We ran GGA-PBEsol on cubic TiS2 (space group #227) and found that its unit-cell volume is 888.1 Å³ and its number of atoms in the cell is 48.

When C5Si7 (space group #156) is calculated with GFN1-xTB (tight binding) (remark: doubtful: it relaxed to a cell whose proportions differ from the given one's by over 8%), the unit-cell volume is 160.5 Å³ and the number of atoms in the cell is 12.

We ran r2SCAN+rVV10 on NbCaO4 (space group #2) and found that its unit-cell volume (12 atoms) is 166.8 Å³ and its volume per atom is 13.90 Å³.

We ran GGA-PBEsol on ZnCo (space group #187) and found that its unit-cell volume is 23.31 Å³, its number of atoms in the cell is 2 and its volume per atom is 11.65 Å³.